r2SCAN meta-GGA predicts that the (21-30) surface of 8H-ZnS (P63mc) (ending in half a plane of Zn2S2 over Zn3S3) has an E_surf of 0.67 J/m². r2SCAN+rVV10 predicts that an excess electron self-trapped as a small polaron in SnBa3P3 (P21/c, #14) (remark: no self-trapped carrier was found) has a self-trapping energy of 0.00 eV. HSE06 hybrid DFT predicts that CuBaTeF (P4/nmm, #129) has a calculated minimum direct band gap of 1.94 eV and a calculated E_gap with SO coupling of 1.72 eV. In the lab, CuBaTeF (P4/nmm) shows a band gap of 2.3 eV (P4/nmm, 298 K, bulk) and a band gap of 2.3 eV (298 K, bulk sample). r2SCAN with HSE06 band edges gives the bismuth self-interstitial in dreyerite (VBiO4) (growth conditions giving the lowest defect formation energy) (remark: further charges may be stable) an E_form at the VBM (q = +3) of -4.82 eV, an E_form at the VBM (q = +2) of -1.72 eV and an E_form at the VBM (q = +1) of 1.81 eV. r2SCAN meta-GGA gives Na6H5F (C2/m, #12) an average Bader charge of Na of 0.84 e, an average Bader charge of H of -0.82 e and an average Bader charge of F of -0.92 e. r2SCAN meta-GGA predicts that MgCsRbBrCl3 (I4mm, #107) has a softest optical mode frequency at q = 0 (negative if unstable) of 48.67 1/cm. r2SCAN meta-GGA predicts that FePd7 (I4/mmm) has an average volume per atom of 14.7 Å3/atom. SCAN gives SnSi4C5 (P3m1, #156) a calculated minimum direct band gap of 2.692 eV. r2SCAN+rVV10 gives AlLiSi3As4 (Pmc21, #26) a G of 23 GPa and an elastic modulus of 59 GPa. r2SCAN+rVV10 predicts that Ga3OCl4 (P-1, #2) has a K0 of 17 GPa. r2SCAN+rVV10 predicts that amorphous Hf60La30Si10 oxide (remark: a learned potential made the glass; this method failed its lab check; its conductivities tend to be low) has an Allen-Feldman thermal conductivity at 300 K of 0.748 W/(m K) and a thermal diffusivity at 300 K of 0.322 mm²/s. r2SCAN meta-GGA predicts that Heusler LiPd2Ge (Fm-3m) has an average atomic basin volume of lithium from Bader analysis of 3.0 Å3, an average atomic basin volume of palladium from Bader analysis of 18.5 Å3 and an average atomic basin volume of germanium from Bader analysis of 14.7 Å3. HSE06 hybrid DFT gives altaite (PbTe) (strained +1.2% in shear between [110] and [001]) a calculated energy band gap of 1.09 eV. Experimentally, unstrained PbTe (Fm-3m) has a band gap of 0.32 eV (direct). r2SCAN meta-GGA gives AgMgAsO4 (I-4) a max. thickness-shear k² of 5.0 %, a maximum e31,f of 0.32 C/m² and a highest figure of merit for piezoelectric energy harvesting of 1.8 GPa. r2SCAN+rVV10 predicts that a-Zr16Ti10.5Hf3.7Y3.7O66 (remark: a learned potential made the glass) has a vibrational specific heat (harmonic, T = 100 K) of 0.177 J/(g K), a vibrational specific heat (harmonic, T = 150 K) of 0.280 J/(g K), a vibrational specific heat (harmonic, T = 200 K) of 0.362 J/(g K), a vibrational specific heat (harmonic, T = 250 K) of 0.422 J/(g K), a vibrational specific heat (harmonic, T = 300 K) of 0.465 J/(g K) and a vibrational specific heat (harmonic, T = 400 K) of 0.521 J/(g K). HSE06 hybrid DFT gives Cd2Si2P3Sb (C2, #5) a calculated energy band gap of 1.49 eV. HSE06 hybrid DFT gives Na4HF3 (Pm-3m, #221) a calculated energy band gap of 6.80 eV. r2SCAN meta-GGA gives Cu4Hf3Si4 (Immm, #71) a density of electronic states at εF of 0.26 per eV per atom. HSE06 hybrid DFT gives GaAlAg2STe3 (P1, #1) an E_f of -0.50 eV per atom. HSE06 with spin–orbit coupling predicts that holes in stillwellite-type SrBPO5 has a peak relaxation-time-normalized power factor at 300 K of 16 ×10¹⁰ W/(m K² s), a peak relaxation-time-normalized power factor at 600 K of 25 ×10¹⁰ W/(m K² s) and a peak relaxation-time-normalized power factor at 900 K of 28 ×10¹⁰ W/(m K² s). r2SCAN meta-GGA gives HfCoP (P-6m2) a softest optical mode frequency at q = 0 (negative if unstable) of 75.38 1/cm. LAK predicts that IrGe2 (I4/mcm, #140) has an average volume per atom of 16.3 Å3/atom. r2SCAN meta-GGA predicts that Ca2Pd7Al12 (P-6) has a bare intraband plasma frequency ħω_p of 3.86 eV, a minimum unscreened plasma energy over polarizations of 2.71 eV, an energy of the lowest-lying plasmon of 15.46 eV, a negative of the ratio of the real to the imaginary part of the permittivity at 633 nm of 0.18, a solar absorptance at zero transmittance of 39 % and a luminous transmittance of a 10 nm thick film of 27 %. r2SCAN meta-GGA predicts that Si6O11S2(001) surface (C2, #5) has a workfunction of 7.41 eV. r2SCAN meta-GGA predicts that the (010) surface of Y2Al3Si2 (C2/m) (ending in Y2Al3Si2 over Y2Al3Si2) has an E_surf of 1.32 J/m². r2SCAN meta-GGA predicts that Al2CuNi (P4/mmm, #123) has a unit-cell parameter a of 2.902 Å, a unit cell dimension c of 5.821 Å, a mass density of 5.966 g/cc, an average nearest-neighbor distance ⟨dNN⟩ of 2.498 Å, a smallest first-neighbour distance of aluminum of 2.479 Å and a longest Al–neighbour distance in the first coordination sphere of 3.039 Å. DFT (PBEsol) predicts that Ti6AuIn (Pm-3) has a mass density of 7.48 g/cc, an energy relative to the most stable decomposition products of 0 meV per atom and a density of states at the Fermi level of 1.07 per eV per atom. r2SCAN meta-GGA gives GdSiO (R-3m, #166) an average atomic basin volume of gadolinium from Bader analysis of 15.9 Å3, an average atomic basin volume of silicon from Bader analysis of 23.1 Å3 and an average atomic basin volume of oxygen from Bader analysis of 14.5 Å3. PET-OMat-S (machine-learned potential) predicts that CoMn2B2 (Cmmm, #65) (remark: without LO-TO splitting) has a maximum zone-center phonon frequency (no LO-TO splitting) of 821 1/cm. r2SCAN+U shifted to the HSE06 gap gives CeCmZr2O7 (Imma, #74) a direct optical absorption onset E_onset at 1 μm⁻¹ of 3.36 eV, a calculated offset of the absorption onset above the band gap of 0.42 eV, a direct optical absorption onset E_onset at 10 μm⁻¹ of 6.15 eV, a direct optical absorption coefficient α at λ = 589 nm of 0.00 per μm and a theoretical maximum power conversion efficiency of a 0.5 μm thick solar cell from direct absorption of 1.8 %. r2SCAN meta-GGA predicts that BeCuF4 (P21/c) (remark: doubtful: two programs disagree under PBEsol) has an electron effective mass m* of 7.77 m₀. r2SCAN meta-GGA gives zircon-type ScAsO4 (I41/amd) a Froehlich coupling parameter of the electron polaron of 1.93, a polaron binding energy for electrons of 145 meV, a m*_pol (electron) of 0.84 m₀, a dimensionless Fröhlich hole–phonon coupling constant of 4.48, an E_bind of the hole polaron of 349 meV and a mean energy of the longitudinal polar phonons of 73 meV.